compound & symmetry & theory & result \\
\hline
VWB₄ & Pmma, #51 & SG4 & unit cell volume 98.60 Å³; number of formula units Z 2 \\
spinel CdIn2O4 & Fd-3m & vdW-DF2 & unit cell volume (56 atoms) 851.8 Å³; volume per atom 15.21 Å³ \\
WMoSi₄ & C2/m, #12 & PBEsol & unit cell volume 160.0 Å³; number of formula units Z 2 \\
half-Heusler LuPdBi & F4̄3m, #216 & PET-OMat-S (machine-learned potential) & unit cell volume (12 atoms) 295.0 Å³ \\
In₂PAs & P3m1, #156 & PET-MAD-S 1.6 (machine-learned potential) & unit cell volume 216.3 Å³; number of formula units Z 2 \\
Pb3SnSe4 & C2/m & r²SCAN & unit cell volume (Z = 2) 462.9 Å³; volume per atom 28.93 Å³ \\
PbSiGe₂ & Pmn2₁, #31 & PBEsol & unit cell volume 206.4 Å³; number of formula units Z 2 \\
rubidium tetraperoxotantalate & I4̄2m, #121 & r²SCAN & unit cell volume 401.8 Å³; number of formula units Z 2 \\